According to r2SCAN, BaMg2Sn2 (space group P4/nmm) has a shear modulus G of 27.0 GPa, a modulus of elasticity of 66.5 GPa, a ν of 0.23, a mass per unit volume of 4.78 g cm⁻³, a bulk modulus B of 40.9 GPa and a universal anisotropic index of 0.10. At the HSE06 level, FeLi2F5 (space group C2/c, monoclinic) shows a maximum magnitude of the atomic-sphere moment μ(Fe) of 4.09 μ_B and a maximum magnitude of the atomic-sphere moment μ(F) of 0.10 μ_B. According to r²SCAN+rVV10 shifted to the HSE06 gap, CaRb2CsBr5 (space group Immm, orthorhombic) has an absorption threshold for vertical transitions at α = 1 μm⁻¹ of 5.41 eV, a calculated E_onset − E_g of 0.24 eV, an absorption threshold for vertical transitions at α = 10 μm⁻¹ of 6.37 eV, a direct absorption coefficient at 589 nm of 0.00 per μm and an ideal solar cell efficiency for a 0.5 μm thick absorber with direct absorption only of 0.0 %. According to r2SCAN, Zn4Ag2Sr3 (space group C2/m, monoclinic) has a B_0 of 40 GPa. At the r²SCAN+rVV10 level, orthorhombic BaAg2 (112) on top of cubic Sr3BiN (110) shows a shortest interfacial contact distance of 2.23 Å and an interface dipole potential step ΔV of 1.38 eV. At the r²SCAN with spin–orbit coupling level, n-type carriers in Ga2Ca2O5 (space group Ima2, orthorhombic) shows a S at carrier concentration 1e+18 cm⁻³ and T = 600 K of -443 μV/K, a S at carrier concentration 1e+19 cm⁻³ and T = 600 K of -249 μV/K and a S at carrier concentration 1e+20 cm⁻³ and T = 600 K of -91 μV/K. According to a dielectric-dependent hybrid with spin–orbit coupling, the interface of strontium zirconate with sodium tantalate, (001) orientation, at the in-plane lattice constant of KTaO3 has a VBO (first layer − the second layer) of -0.305 eV, a calculated band gap of the first layer of 5.897 eV and a calculated band gap of the second layer of 4.064 eV. According to r2SCAN, Ga2CoSe4 (space group I-4, tetragonal) has a VBM-referenced center of mass of the occupied Se 4p partial DOS of -2.53 eV. At the r²SCAN+U level, pyrochlore Mn2Sb2O7 shows a max. phonon frequency of 880 cm-1, a DOS-weighted average phonon frequency ω_av of 354 cm-1, a T_D derived from the average phonon frequency of 679 K, a width of the largest phonon bandgap of 126 cm-1, an E_ZPE of 65.8 meV atom⁻¹ and a specific heat capacity at constant volume c_V (T = 298 K) of 0.452 J/g·K. At the SG4 level, InBPSb (space group Pmm2, orthorhombic) shows a D(E) averaged from about 0.2 eV below to about 0.2 eV above E_F of 0.252 states/eV per atom. At the r²SCAN with HSE06 band edges level, P on N's site in Ca3VN3 (space group Cmcm) (site 8g at 0.19 0.62 0.25) shows a ZPL (e⁻ capture at q = +1) of 1.67 eV, a Franck–Condon relaxation energy on electron trapping by the +1 charge state of 0.21 eV, a peak emission energy E_em for electron capture at charge +1 (if radiative) of 1.46 eV and a PL FWHM (300 K, electron capture, initial charge +1) of 0.24 eV. According to r²SCAN+U, Sn3CrBa4O12 (space group Im-3m, cubic) has an on-site magnetic moment m_Cr of 1.79 μ_B.